Simulation summary

Q: What does r2SCAN+U give for MnV(P2O7)2 (P1)?
A: The N_v at room temperature is 5.5e+20 cm⁻³, the energy offset ΔE to the next same-spin valence band is 0.80 eV and the ΔE to VB top of opposite spin is 0.85 eV.

Q: What does DFT (r2SCAN) give for FrCr3S5 (C2/m)?
A: The N_v at room temperature is 1.2e+20 cm⁻³, the energy offset ΔE to the next same-spin valence band is 0.04 eV and the ΔE to VB top of opposite spin is 0.25 eV.